Computed values

[r²SCAN+rVV10] MgGaAlSe4 (space group I-4, No. 82), temp. 300 K: lattice thermal conductivity (kL) = 7.6 W/(m·K), κ_lat without phonon-isotope scattering = 7.8 W/(m·K), lattice contribution to the thermal conductivity with 100 nm grains = 4.0 W/(m·K), phonon thermal diffusivity = 5.0 mm²/s, ρc_v = 1.52 MJ/(m³ K), heat-capacity-weighted anharmonic linewidth (% of frequency) = 0.84
[r²SCAN+SOC] Zr4AuC2As (space group P-6m2, No. 187), tantalum-for-zirconium substitution (site 2 of 2), 1-in-16 replacement (remark: doubtful: it includes the strain energy of another functional's geometry): energy of substitution = 0.77 eV
[GGA-PBEsol] Ba2ZrSnO6 (space group Fm-3m): mean atomic volume = 14.3 Å³ per atom
[r²SCAN] MgV2Ga4 (space group I4/mmm, No. 139): mean atomic volume = 15.9 Å³ per atom
[r²SCAN] LaYIr2P2O2 (space group P4mm, No. 99), selenium-for-phosphorus substitution (site 1 of 2), 1-in-8 replacement: energy of substitution = 0.98 eV
[r²SCAN+U] NiAsO3 (space group P21/c), (010) surface: surface energy = 0.21 J/m²
[LDA] Ca3SnTe4 (space group Pm-3m, No. 221): polycrystalline transverse sound velocity = 2.247 km/s, Debye temperature from elastic constants = 238.1 K
[r²SCAN+rVV10] C14H19NO5 (space group P1, No. 1): nitrogen 2p occupation number per atom = 3.3, nitrogen 2p band centre (filled states only, valence band top at zero) = -4.76 eV
[r²SCAN+rVV10] KNaPaI6 (space group P-31c, No. 163): distance to the convex hull = 25 meV atom⁻¹, cohesive energy = 3.30 eV atom⁻¹, crystallographic density Dx = 4.36 g/cm3, ΔEf with SOC = -1.322 eV atom⁻¹
[r²SCAN+rVV10 with HSE06 band edges] ordered In0.25Ga0.75Se (space group P63mc, No. 186), selenium monovacancy, Wyck. 2b, frac. coords. 1/3 2/3 0.46 (remark: further charges may be stable): zero-phonon line (ZPL) for hole capture at q = -1 = 1.32 eV, lattice relaxation energy for hole capture by the -1 charge state = 0.29 eV, average phonon energy for hole capture in charge state -1 = 18 meV, lower-bound Huang-Rhys factor for capture of a hole by the defect with charge -1 = 15.9, classical barrier for nonradiative hole capture in charge state -1 = 0.92 eV, luminescence band maximum for radiative capture of a hole by the defect with charge -1 = 1.03 eV
[r²SCAN] Na2NiBeGa4As3 (space group P63/mmc, No. 194): crystallographic density Dx = 4.92 g/cm3, formation energy with respect to competing phases = 27 meV atom⁻¹, cohesive energy = 3.22 eV atom⁻¹, total density of states (TDOS) at EF = 0.08 per eV per atom
[r²SCAN] Li5As4 (space group C2/m, No. 12): magnetization M = 0.00 μB/atom
[PET-OMat-S (machine-learned potential)] gamma'-MoC (space group P63/mmc): formation energy per atom = -0.12 eV atom⁻¹; vs measured: MoC (simple hexagonal, P-6m2): formation enthalpy -8.4 kJ/mol (298 K)
[HSEsol] ordered Si0.5Ge0.375Sn0.125 (space group Cm, No. 8), biaxial ε∥ = -3%, (001) plane: strain energy = 19.61 meV atom⁻¹, average in-plane normal stress (+ tensile, − compressive) = -4.710 GPa
[HSE] MgPt2Ni (space group Cmmm, No. 65), shear strain of +4.5% between the [010] and [100] directions (remark: doubtful): strain energy = 2.900 meV atom⁻¹, tangential stress = 5.244 GPa
[HSE] BaCuPuO5 (space group C2/c): calculated Eg (direct) = 1.76 eV